At the OFR2 level, Fe5PtPdNi [Amm2, orthorhombic] (biaxially strained by +1% in the (001) plane) shows a density of electronic states g(E) within roughly 0.2 eV on either side of the Fermi level of 0.746 states/eV per atom, a spin polarization P close to the Fermi level of -56.11 % and a largest atomic spin magnetic moment of 2.790 μB.

According to HSE06, magnesium replacing aluminum (Mg_Al) in Cu2Al2TeS3 [C2, monoclinic] has a (-/0) level relative to the valence band maximum of 0.11 eV and a (-/0) level's depth below the conduction band minimum of 2.27 eV.

At the PBEsol level, Mg2PdGa8 [Cmmm, orthorhombic] shows a density of electronic states g(E) within roughly 0.4 eV on either side of the Fermi level of 0.362 states/eV per atom.

According to r²SCAN, FeAl5 [I4/mcm, tetragonal] has a maximum ρλ over the transport axes of 30.1 ×10⁻¹⁶ Ω m².

According to r²SCAN, Ba2Cu2GaF12 [P-1] (at 300 K) has a cutoff frequency for 50% of the phonon heat transport of 45 cm⁻¹ and a cutoff frequency for 90% of the phonon heat transport of 202 cm⁻¹.

At the r²SCAN level, silver tungsten sulfide [I-42m, tetragonal] shows a bulk elastic modulus of 17 GPa.

According to r²SCAN, Y2Rh4ZnGa3 [P-4m2, tetragonal] has a maximum ρλ over the transport axes of 25.9 ×10⁻¹⁶ Ω m².

At the PBEsol level, SrLaAgSe3 [C2/m, monoclinic] (+1.5% equibiaxial strain in (010), other strain components zero) shows an energy relative to the unstrained structure of 3.796 meV per atom and a mean in-plane stress σ∥ (positive = tensile) of 1.479 GPa.

At the r²SCAN+rVV10 level, AgInGa4Te8 [C2, monoclinic] shows an average electron effective mass of 0.18 m₀.

According to r²SCAN, YSc2N [R-3m, rhombohedral] has a principal component of the electric field gradient at the yttrium site of -13.9 ×10²¹ V/m², a (Vxx − Vyy)/Vzz at the Y site of 0.00, a principal component of the electric field gradient at the scandium site of -0.01 ×10²¹ V/m², a principal component of the electric field gradient at the nitrogen site of 0.09 ×10²¹ V/m², a (Vxx − Vyy)/Vzz at the N site of 0.00 and a modulus of the nitrogen nuclear quadrupole coupling e²Qq/h of 0.046 MHz.

According to HSE06, CrVO4-type InPO4 [Cmcm] has a calculated direct band gap of 4.963 eV.

According to r²SCAN+rVV10, alpha-zirconium nitride iodide [Pmmn, orthorhombic] has an atomic volume of 24.3 Å^3/atom.

According to r²SCAN, Re3FeIr2 [P-6m2] has a bulk elastic modulus of 337 GPa.

At the r²SCAN level, KSrBe2(BO3)2F [P63/m, hexagonal] shows a net magnetic moment μ of 0.00 μB per atom.

According to r²SCAN+rVV10, Fe2SBr2 [Cmcm, orthorhombic] has a maximum local moment m_max of 3.18 μB, a saturation magnetization of 0.00 T and an energy advantage of parallel spin alignment over the best alternative arrangement of -179 meV per magnetic atom.

At the r²SCAN level, GdYbAgS3 [C2/m] shows a DOS-weighted average of E − EF over occupied Yb 4f states of -0.17 eV, a S 3p PDOS per atom integrated over occupied states of 4.7 and a DOS-weighted average of E − EF over occupied S 3p states of -4.17 eV.

At the r²SCAN level, Ti2MnIr2PdAl2 [P-4m2, tetragonal] shows a bulk elastic modulus of 219 GPa.

At the r²SCAN+rVV10 level, K4Pd2S3O3 [Cm] (remark: doubtful) shows a reciprocal of the direction-averaged inverse hole effective mass of 2.783 m₀.

According to PET-OMat-S (machine-learned potential), a neutral barium monovacancy (V_Ba) in BaPd2PSb [I4/mmm, tetragonal] (30-atom cell, μi = μi(pure element)) has a defect formation enthalpy ΔHf of 3.70 eV.

At the r²SCAN level, Ti and Zn on each other's sites in Ti2ZnN MAX phase (charge: 0) shows a formation energy of a close antisite pair of 2.94 eV.

At the PET-OMAD-S (machine-learned potential) level, the (110) surface of Y4ScAg5 [P4/mmm] (7.4 Å film) shows a surface energy per unit area of 1.00 J/m^2.

According to r²SCAN, MgMoN2 [P-6m2, hexagonal] has a ρ_calc of 6.156 g/cc, an average distance from each atom to its closest neighbor of 2.111 Å, an a-axis length of 2.909 Å and a length of lattice vector c of 21.83 Å.

According to r²SCAN, LiNi2Au9 [P-3m1, trigonal] has an atomic volume of 16.0 Å^3/atom.

According to r²SCAN, Ca6In5Al [Cmmm, orthorhombic] has a spectral extent of optical hyperbolicity of 0.00 eV and an average interband ε₂ between 800 and 2500 nm of 12.

According to r²SCAN+D4, the (011) surface of P2Br4 [P-1] has a surface energy per unit area of 0.10 J/m^2.

At the r²SCAN level, vanadium diphosphide [C2/m, monoclinic] shows a real relative permittivity (n² − k²) at 633 nm of 19 and an imaginary relative permittivity (2nk) at 633 nm of 16.

At the r²SCAN+U level, Cs2CoSiO4 [Cmc21, orthorhombic] (at a temperature of 300 K) shows a frequency at which the normalised accumulated lattice thermal conductivity for 100 nm crystallites reaches 50% of 39 cm⁻¹ and a frequency at which the normalised accumulated lattice thermal conductivity for 100 nm crystallites reaches 90% of 223 cm⁻¹.

At the r²SCAN+U level, Tl2NiAsF6 [P-1, triclinic] shows an energy above the hull (EAH) of 171 meV per atom, a ρ_calc of 6.65 g/cc and a DFT+SOC formation energy of -1.881 eV atom⁻¹.

At the r²SCAN + SOC level, holes in pectolite (NaCa2Si3O8(OH)) (remark: The holes are so heavy that they may hop rather than move in bands, which the calculation assumes) shows a max. power factor/τ (T = 300 K) of 2.9 ×10¹⁰ W/(m K² s), a max. power factor/τ (T = 600 K) of 3.5 ×10¹⁰ W/(m K² s) and a max. power factor/τ (T = 900 K) of 3.8 ×10¹⁰ W/(m K² s).

At the r²SCAN+rVV10 level, Rb5AuO2 [Cmcm] shows an energy above the hull (EAH) of 56 meV per atom, an E_coh per atom of 2.56 eV atom⁻¹, a ρ_calc of 4.40 g/cc and a DFT+SOC formation energy of -0.835 eV atom⁻¹.

According to r²SCAN+D3(BJ), Sr2SnI6 [C2/m, monoclinic] (+3% equibiaxial strain in (001), other strain components zero) (remark: without LO-TO splitting) has a top zone-centre optical mode of 139 cm⁻¹.

At the RPBE level, a (101) slab of LaNiAl [Pnma, orthorhombic] shows a DFT (RPBE) adsorption energy for N* of -1.30 eV.